Computed values

Task: estimate the r²SCAN result for LiScNbCoCu2Al3 in Pm, monoclinic.
Answer: average distance from the Nb site to its 11 nearest neighbors 2.832 Å